Computed values

CF₂O₃S₂ in P3₁21, #152
functional: rev-vdW-DF2
volume of the unit cell (Z = 3): 328.6 Å³

vacancy-ordered double perovskite Rb2SnBr6 in Fm-3m
functional: DFT-PBEsol
cell volume (36 atoms): 1200 Å³

NiZn₁₃ in C2/m, #12
functional: DFT-r2SCAN
unit cell volume (28 atoms): 387.8 Å³

SnGeS2 in Pmc21
functional: DFT (LDA)
volume of the conventional unit cell: 170.4 Å³
number of formula units Z: 2

Li₄AgI₅ in R3m, #160
functional: PET-OMat-S (machine-learned potential)
cell volume (hexagonal axes): 1021 Å³
number of formula units Z: 3

La₂MgSi₂ in P4/mbm, #127
functional: DFT-r2SCAN
conventional cell volume (Z = 2): 255.3 Å³
volume per atom: 25.53 Å³

MgGa in C2/m
functional: vdW-DF-cx
cell volume (8 atoms): 157.3 Å³
volume per atom: 19.66 Å³

Al₂InGa₃P₆ in Cm, #8
functional: GFN1-xTB (tight binding)
volume of the unit cell (24 atoms): 558.5 Å³
volume per atom: 23.27 Å³